Pd3In2Sb2 (P21/c) by r2SCAN meta-GGA => unit cell volume (Z = 2) 307.3 Å³
ZrPbCa$_2$O$_6$ (#2) by r2SCAN meta-GGA => volume of the unit cell 281.4 Å³, number of atoms in the cell 20
Tl2SeSO5 (P1) by HSE06 hybrid DFT => unit cell volume (Z = 1) 186.8 Å³
ScLiS$_2$ (#166) by DFT (PBEsol) => cell volume (hexagonal axes, 12 atoms) 207.2 Å³
YSiO (R-3m) by DFT (PBEsol) => unit-cell volume (hexagonal axes, Z = 6) 302.7 Å³
TiSnSr$_2$O$_6$ (#225) by rigid-ion Morse (force field) => conventional cell volume (Z = 4) 509.4 Å³, volume per atom 12.73 Å³
Sn$_2$In$_9$ZnAg$_3$Ni$_5$ (#156) by r2SCAN meta-GGA => cell volume (Z = 1) 376.4 Å³
Ca2LuPt7P3 (I-4m2) by r2SCAN meta-GGA => volume of the unit cell 450.8 Å³, number of formula units Z 2
half-Heusler NiMnSb (#216) by vdW-DF-cx => unit cell volume 199.1 Å³, number of formula units Z 4
PtTiSi$_2$ (#47) by r2SCAN meta-GGA => cell volume (Z = 1) 56.59 Å³, volume per atom 14.15 Å³
SrBi2S4 (Cmcm) by MACE-MPA-0+D3(BJ) (machine-learned potential) => unit cell volume 718.5 Å³, number of formula units Z 4
ZrTe$_2$ (zirconium ditelluride) (#164) by vdW-DF3-opt2 => unit cell volume (3 atoms) 88.59 Å³, volume per atom 29.53 Å³
ordered Zr$_{0.5}$Ti$_{0.5}$S$_2$ (#10) by r2SCAN+D3(BJ) => cell volume V 125.1 Å³, number of atoms in the cell 6
SnReW (#139) by DFT (PBEsol) => volume of the conventional unit cell 216.4 Å³, number of formula units Z 4
CoSiN$_2$ (#122) by HSE06+D3 => unit cell volume 161.3 Å³, number of atoms in the cell 16
pyrite-type palladium disulfide by r2SCAN meta-GGA => cell volume (12 atoms) 207.9 Å³
KCs$_2$Br$_3$ (#164) by HSE06 hybrid DFT => cell volume V 270.9 Å³, number of formula units Z 1
NdSb$_2$O$_4$Cl (#123) by r2SCAN meta-GGA => conventional cell volume (Z = 1) 129.4 Å³, volume per atom 16.17 Å³
C2Si3 (Cm) by r2SCAN meta-GGA => cell volume (Z = 4) 237.4 Å³, volume per atom 11.87 Å³
Tl$_2$Pt (#140) by DFT (PBE) => unit cell volume 280.7 Å³, number of formula units Z 4, volume per atom 23.39 Å³
GeSc$_4$STe$_6$ (#164) by r2SCAN+rVV10 => unit cell volume 335.4 Å³, number of formula units Z 1
FeMnAs (#216) by DFT (PBEsol) => unit cell volume 159.3 Å³, number of atoms in the cell 12
Sn$_2$PbSe$_3$ (#164) by PET-MAD-S 1.6 (machine-learned potential) => volume of the conventional unit cell (Z = 1) 169.2 Å³
Nb2Cu (P63/mmc) by DFT-LDA => unit-cell volume (6 atoms) 92.64 Å³